{"formula": "orthorhombic FeIr2", "sg": "Cmcm", "xc": "DFT-r2SCAN", "shear modulus G [GPa]": 125, "modulus of elasticity in tension [GPa]": 326, "lateral contraction ratio ν": 0.31, "density [g cm⁻³]": 18, "K [GPa]": 281, "AU": 0.31}
{"formula": "Al2TaS6", "sg": "P-31m", "xc": "r2SCAN+D4", "shear modulus G [GPa]": 15, "modulus of elasticity in tension [GPa]": 40}
{"formula": "monoclinic LuCu2O4", "sg": "C2/c", "xc": "DFT-r2SCAN", "shear modulus G [GPa]": 75.7, "modulus of elasticity in tension [GPa]": 200, "lateral contraction ratio ν": 0.32, "density [g cm⁻³]": 8.27, "K [GPa]": 180, "AU": 0.79}
{"formula": "tetragonal Zr2MnIr4Si3", "sg": "P-4m2", "xc": "DFT-r2SCAN", "shear modulus G [GPa]": 65.0, "modulus of elasticity in tension [GPa]": 177, "lateral contraction ratio ν": 0.36, "density [g cm⁻³]": 11.4, "K [GPa]": 215, "AU": 0.35}
{"formula": "rhombohedral Y8CTe3S3", "sg": "R-3m", "xc": "r2SCAN+rVV10", "shear modulus G [GPa]": 46.2, "modulus of elasticity in tension [GPa]": 114, "lateral contraction ratio ν": 0.24, "density [g cm⁻³]": 5.24, "K [GPa]": 72.4, "AU": 0.64}
{"formula": "ScTa2Al4", "sg": "I4/mmm", "xc": "DFT-r2SCAN", "shear modulus G [GPa]": 91, "modulus of elasticity in tension [GPa]": 222}
{"formula": "Nd3Ni2TaO9", "sg": "P21/c", "xc": "r2SCAN+U", "shear modulus G [GPa]": 75, "modulus of elasticity in tension [GPa]": 196}
{"formula": "orthorhombic BaGa2", "sg": "Imma", "xc": "DFT-r2SCAN", "shear modulus G [GPa]": 28.9, "modulus of elasticity in tension [GPa]": 69.1, "lateral contraction ratio ν": 0.20, "density [g cm⁻³]": 5.93, "K [GPa]": 37.1, "AU": 0.77}